[r2SCAN] HfZnGa (Imma): Hf-projected spin moment magnitude from a calculation with spin-orbit coupling = 0.15 Bohr magnetons
[r2SCAN+rVV10] CsTl2NpBr8 (P2/m): Np-projected spin moment magnitude from a calculation with spin-orbit coupling = 2.74 Bohr magnetons
[r2SCAN+U] Ba3Fe2HfO8 (P-3m1): Fe-projected spin moment magnitude from a calculation with spin-orbit coupling = 3.63 Bohr magnetons
[r2SCAN+U] MnTeO4 (P21/c): Mn-projected spin moment magnitude from a calculation with spin-orbit coupling = 4.21 Bohr magnetons
[r2SCAN] Ca2NiIr3 (R-3m): Ir-projected spin moment magnitude from a calculation with spin-orbit coupling = 0.09 Bohr magnetons, total m_s (with SOC) = 0.23 μB per formula unit
[r2SCAN+U] TlCeSn2Br8 (P2/m): Ce-projected spin moment magnitude from a calculation with spin-orbit coupling = 1.00 Bohr magnetons, total m_s (with SOC) = 0.99 μB per formula unit
[r2SCAN] CrIrPt (I4mm): Cr-projected spin moment magnitude from a calculation with spin-orbit coupling = 2.43 Bohr magnetons
[r2SCAN] NaPuO4 (P21/c): Pu-projected spin moment magnitude from a calculation with spin-orbit coupling = 0.88 Bohr magnetons
[r2SCAN] Ta5Mn4Ni (P4/mmm): Ni-projected spin moment magnitude from a calculation with spin-orbit coupling = 0.55 Bohr magnetons
[r2SCAN] Ag2Cr3TaS8 (R-3m): Cr-projected spin moment magnitude from a calculation with spin-orbit coupling = 2.79 Bohr magnetons
[r2SCAN+rVV10] NpHf2Se6 (C2/m): Np-projected spin moment magnitude from a calculation with spin-orbit coupling = 2.86 Bohr magnetons
[r2SCAN] TlSrLaCuO5 (P4mm): Cu-projected spin moment magnitude from a calculation with spin-orbit coupling = 0.49 Bohr magnetons
[r2SCAN] ZrTiAuIn (P4mm): Ti-projected spin moment magnitude from a calculation with spin-orbit coupling = 0.75 Bohr magnetons, total m_s (with SOC) = 0.82 μB per formula unit
[r2SCAN] RaCe2MnS5 (I4/mcm): Ce-projected spin moment magnitude from a calculation with spin-orbit coupling = 0.98 Bohr magnetons, Mn-projected spin moment magnitude from a calculation with spin-orbit coupling = 4.00 Bohr magnetons, total m_s (with SOC) = 1.98 μB per formula unit
[r2SCAN+rVV10] Tl2CuCrSe4 (C2/c): Cr-projected spin moment magnitude from a calculation with spin-orbit coupling = 1.58 Bohr magnetons, total m_s (with SOC) = 1.00 μB per formula unit
[r2SCAN+U] PbNiAtO6 (P312): Ni-projected spin moment magnitude from a calculation with spin-orbit coupling = 1.69 Bohr magnetons
[r2SCAN] Hf5Co4Ru (P4/mmm): Hf-projected spin moment magnitude from a calculation with spin-orbit coupling = 0.14 Bohr magnetons, Co-projected spin moment magnitude from a calculation with spin-orbit coupling = 1.45 Bohr magnetons, total m_s (with SOC) = 4.01 μB per formula unit
[r2SCAN] Ni9IrGa2 (P4/mmm): Ir-projected spin moment magnitude from a calculation with spin-orbit coupling = 0.72 Bohr magnetons, total m_s (with SOC) = 4.66 μB per formula unit
[r2SCAN+U] NiInTeO6 (P42nm): Ni-projected spin moment magnitude from a calculation with spin-orbit coupling = 1.20 Bohr magnetons
[r2SCAN+rVV10] Cs3LiPa3Se8 (R-3m): Pa-projected spin moment magnitude from a calculation with spin-orbit coupling = 0.86 Bohr magnetons, total m_s (with SOC) = 2.78 μB per formula unit
[r2SCAN+rVV10] NaUZrSe4 (Imma): U-projected spin moment magnitude from a calculation with spin-orbit coupling = 2.30 Bohr magnetons, Zr-projected spin moment magnitude from a calculation with spin-orbit coupling = 0.21 Bohr magnetons, total m_s (with SOC) = 2.86 μB per formula unit
[r2SCAN+rVV10] K3YU2S6 (C2/m): U-projected spin moment magnitude from a calculation with spin-orbit coupling = 2.40 Bohr magnetons, total m_s (with SOC) = 5.77 μB per formula unit
[r2SCAN+U] KAg2NpBr8 (P-1): Np-projected spin moment magnitude from a calculation with spin-orbit coupling = 2.84 Bohr magnetons
[r2SCAN] RbPdU2S4 (Cmcm): U-projected spin moment magnitude from a calculation with spin-orbit coupling = 2.14 Bohr magnetons, total m_s (with SOC) = 4.77 μB per formula unit
[r2SCAN] Gd4PtSi3 (Pm): Gd-projected spin moment magnitude from a calculation with spin-orbit coupling = 7.15 Bohr magnetons, total m_s (with SOC) = 30.01 μB per formula unit
[r2SCAN+rVV10] CsNpTiTe5 (Pmma): Np-projected spin moment magnitude from a calculation with spin-orbit coupling = 3.50 Bohr magnetons
[r2SCAN+rVV10] NbW2Se4S2 (R3m): Nb-projected spin moment magnitude from a calculation with spin-orbit coupling = 0.38 Bohr magnetons
[r2SCAN] Ni4Pt4Cu5 (I4/m): Ni-projected spin moment magnitude from a calculation with spin-orbit coupling = 0.87 Bohr magnetons, Pt-projected spin moment magnitude from a calculation with spin-orbit coupling = 0.18 Bohr magnetons, total m_s (with SOC) = 3.94 μB per formula unit
[r2SCAN+rVV10] Tl5CeSe4 (C2/m): Ce-projected spin moment magnitude from a calculation with spin-orbit coupling = 0.95 Bohr magnetons
[r2SCAN] FeNi9Pt2 (P4/mmm): Fe-projected spin moment magnitude from a calculation with spin-orbit coupling = 3.17 Bohr magnetons, Ni-projected spin moment magnitude from a calculation with spin-orbit coupling = 0.86 Bohr magnetons, Pt-projected spin moment magnitude from a calculation with spin-orbit coupling = 0.33 Bohr magnetons, total m_s (with SOC) = 10.81 μB per formula unit
[r2SCAN+U] CaNpF6 (Fm-3m): Np-projected spin moment magnitude from a calculation with spin-orbit coupling = 2.46 Bohr magnetons, total m_s (with SOC) = 2.88 μB per formula unit
[r2SCAN] Pu3Pb (Pm-3m): Pu-projected spin moment magnitude from a calculation with spin-orbit coupling = 5.39 Bohr magnetons, Pb-projected spin moment magnitude from a calculation with spin-orbit coupling = 0.22 Bohr magnetons, total m_s (with SOC) = 17.64 μB per formula unit